Simulation summary

Calculations on tetragonal CaGeP₂ (I4̄2d) with r²SCAN yield a Vzz(Ca) of 3.90 ×10²¹ V/m², an electric field gradient asymmetry η at the calcium nucleus of 0.00, a magnitude of CQ(Ca) of 3.85 MHz, a frequency of the uppermost Ca NQR line of 0.825 MHz, a Vzz(Ge) of 5.65 ×10²¹ V/m² and an electric field gradient asymmetry η at the germanium nucleus of 0.00.

With HSE06 with spin–orbit coupling, we obtain for electron transport in trigonal Mo₂Se₃S (P3m1) a (PF/τ)_max (300 K, abs(S) ≥ 100 μV/K) of 8.6 ×10¹⁰ W/(m K² s).

With r2SCAN+rVV10 with HSE06 band edges, we obtain for Fd-3m MgAl2O4(110) on Pnma NdRhO3(001) (remark: 4f levels left out) a VBO (MgAl₂O₄ − NdRhO₃) of -2.30 eV and a CBO (MgAl₂O₄ − NdRhO₃) of 2.71 eV.

With r2SCAN with spin–orbit coupling, we obtain for C12H22Br2 (C2/c) a valence-band spin splitting of 0.00 meV, a valence-band spin-splitting coefficient α of 0.00 eV Å, a SOC-induced conduction-band spin splitting of 0.00 meV and a linear spin-splitting coefficient of the conduction band of 0.00 eV Å.

Calculations on a cubic ScS(100)/orthorhombic SiSe₂(010) stack with r2SCAN+rVV10 yield a shortest film–substrate distance of 2.93 Å and an interface dipole of -1.12 eV.

With PET-MAD-S 1.6 (machine-learned potential), we obtain for cubic Zn₂Sn (Fm3̄m) a lowest zone-center optical phonon frequency (negative if imaginary) of 112.8 1/cm.

With r²SCAN, we obtain for rhombohedral Y₂PtB₃C₃Bi (R3) a crystal density of 6.83 g/cm3, a crystal binding energy relative to isolated atoms of 6.29 eV atom⁻¹ and an electronic DOS g(EF) of 0.038 per eV per atom.

With mBEEF, we obtain for monoclinic K₂IBr₃ (C2/m) an E_form of -1.47 eV atom⁻¹.

Calculations on triclinic Cs₂UI₄Br₂ (P1̄) with r2SCAN+U yield a magnitude of CQ(Br) of 67.7 MHz and a frequency of the uppermost Br NQR line of 35.2 MHz.

Calculations on the 121Sb Mössbauer effect in tetragonal BaMnSb₂ (I4/mmm) with r2SCAN+rVV10 yield a site-averaged isomer shift δIS (rel. to InSb) of 0.00 mm/s.

With LDA, we obtain for tetragonal LaCuO (P4/nmm) (at the lattice parameters of LaAuO) a density of electronic states g(E) within roughly 0.2 eV on either side of the Fermi level of 0.212 states/eV per atom.

Calculations on tetragonal TiAl (I4₁/amd) with r²SCAN yield a Ti 3d partial density of states at the Fermi level per eV per Ti atom of 0.65 and an Al 3p partial density of states at the Fermi level per eV per Al atom of 0.14.

Calculations on the (111) surface of fluorite-type CoSi2 (Fm-3m) with r²SCAN (remark: on (111), O next to Si, H to Co) yield a r2SCAN H₂O(g) dissociative chemisorption barrier of 0.04 eV, an energy barrier for H₂O dissociation from the molecularly adsorbed state (r²SCAN) of 0.35 eV and a H₂O dissociation TS energy (r2SCAN) of 0.04 eV.

With r2SCAN+rVV10, we obtain for orthorhombic Cs₈As₂Te (Immm) an electron DOS effective mass of 0.36 m_0, an electron effective density of states (Nc) at 300 K of 5.4e+18 per cm³, a splitting between the lowest and second-lowest conduction bands of 0.83 eV, an effective mass (holes) of 2.1 m_0, a valence-band density-of-states effective mass of 3.4 m_0 and a valence band effective density of states Nv at 300 K of 1.6e+20 per cm³.

Calculations on tetragonal HfAu₂ (I4/mmm) with r²SCAN yield a DOS at the Fermi level of 0.37 per eV per atom.

With r²SCAN, we obtain for monoclinic La₇Rh₄Ir (Cm) (remark: metallic, and in good metals electrons carry most of the heat) a B/G of 3.43, a longitudinal wave velocity of 3.24 km/s, a vt of 1.48 km/s, a vm of 1.67 km/s, a Debye characteristic temperature of 164 K and a κph,min of 0.38 W/m-K.

With r²SCAN, we obtain for orthorhombic Hf₃Mn₂Ru (Cmmm) a Hf 5d partial density of states at the Fermi level per eV per Hf atom of 0.32, a Mn 3d partial density of states at the Fermi level per eV per Mn atom of 0.68 and a Ru 4d partial density of states at the Fermi level per eV per Ru atom of 0.19.

With r²SCAN, we obtain for cubic V₃AuC (Pm3̄m) a compression modulus of 193 GPa.

With r²SCAN, we obtain for hexagonal WB₄ (P6₃/mmc) a W 5d partial density of states at the Fermi level per eV per W atom of 0.19 and a B 2p partial density of states at the Fermi level per eV per B atom of 0.060.

With r²SCAN, we obtain for tetragonal La₂CuGa₄Al₃ (P4̄m2) a cell volume per atom of 19.9 Å³/atom.

Calculations on cubic Mo₃Ir (Pm3̄n) (+1% [111] uniaxial strain) with TPSS yield a density of electronic states g(E) within roughly 0.2 eV on either side of the Fermi level of 1.143 states/eV per atom.

Calculations on monoclinic C₁₃H₁₁N₃O₃S (C2) with r2SCAN+rVV10 yield a nearest-neighbour C–H distance of 1.08 Å, a nearest-neighbour C–O distance of 1.21 Å, a nearest-neighbour C–N distance of 1.31 Å, a C–C nearest-neighbor distance of 1.35 Å and a nearest-neighbour C–S distance of 1.72 Å.

With r2SCAN+rVV10 with HSE06 band edges, we obtain for a H vacancy in monoclinic C₉H₅CrNO₄ (P2₁/c) (4e site (0.47, 0.16, 0.99)) a zero-phonon line for electron capture in charge state +1 of 2.01 eV, a lattice reorganization energy λ (e⁻ capture, initial q = +1) of 0.55 eV, a mean phonon energy of the q → q − 1 electron-capture transition with q = +1 of 109 meV, a HR factor S, lower limit (e⁻ capture, charge state +1) of 5.1, a classical electron capture barrier ΔEb (initial charge +1) of 0.96 eV and a vertical emission energy for radiative electron capture by the +1 state of 1.46 eV.

With r²SCAN, we obtain for orthorhombic RbCuO₂ (Cmcm) an electron Fröhlich coupling constant of 4.56, an e⁻ polaron binding energy of 139 meV, a Fröhlich α (holes) of 6.45 and a ⟨ħω_LO⟩ of 30 meV.

With r2SCAN+rVV10, we obtain for orthorhombic Sr₃Pd (Cmcm) a DOS at the Fermi level of 0.46 per eV per atom.

With r²SCAN, we obtain for hexagonal CaWB₄ (P6/mmm) a DOS(EF) (with SOC) of 0.17 per eV per atom and a cohesive energy Ec including the spin-orbit interaction of 6.08 eV atom⁻¹.

Calculations on interstitial Be in ZnBe3Se4 (P-43m) (in the growth that favours it most) with r2SCAN with HSE06 band edges yield an E_form at the VBM (q = +2) of -0.75 eV, an E_form at the VBM (q = +1) of 2.23 eV, an E_form at the VBM (q = -1) of 7.46 eV and an E_form at the VBM (q = -2) of 10.54 eV.

With r2SCAN with HSE06 band edges, we obtain for N replacing O in monoclinic InGa₃O₆ (Cm) (at (0.31, 0, 0.41) on Wyckoff site 2a, growth optimized to form this defect) (remark: The perfect crystal gains by a distortion that a defect or a carrier set off in another calculation, so it is probably unstable at 0 K, and these numbers are for the undistorted form) an E_form at the VBM (q = 0) of 2.70 eV and an E_form at the VBM (q = -1) of 3.90 eV.

With r²SCAN, we obtain for orthorhombic Li₂Pr₂Ge₃ (Cmcm) a mean Bader effective charge QB of Li of 0.84 e, a mean Bader effective charge QB of Pr of 1.41 e and a mean Bader effective charge QB of Ge of -1.50 e.

Calculations on Y on Ta's site in amorphous Ta2O5 with HSE06 (remark: this method failed its lab check; a learned potential made the glass) yield a standard deviation over sites of the 0/-1 transition level above the valence band edge of 0.15 eV, a standard deviation over sites of the -1/-2 transition level above the valence band edge of 0.25 eV and a standard deviation over sites of the 0/-2 transition level above the valence band edge of 0.18 eV.

With r²SCAN, we obtain for a (101̄0) slab of hexagonal Y₃Mg₃IrPdCu (P6̄) (top layer half a layer of Mg, then Pd) a WF of 3.48 eV.

Calculations on orthorhombic SrAg₂GaSn (Imm2) with r²SCAN yield a stiffness matrix element C11 of 94.1 GPa, a stiffness matrix element C12 of 24.1 GPa, a stiffness matrix element C13 of 50.1 GPa, a stiffness matrix element C22 of 90.8 GPa, a stiffness matrix element C23 of 53.0 GPa and a stiffness matrix element C33 of 94.0 GPa.